Simulation summary

Compound	Symmetry	Functional	Saturation magnetisation μ_0M_s [T]	Spin polarization P at the Fermi energy [%]
Sc₁₂Co₅Te	Immm, #71	r²SCAN	0.027	50
GaW₄S₈	F4̄3m, #216	r²SCAN	0.050	-97
La₃ZnGa	Cmcm, #63	r²SCAN	0.091	27
Ag2NbF8	C2/m	r2SCAN+rVV10	0.074	-100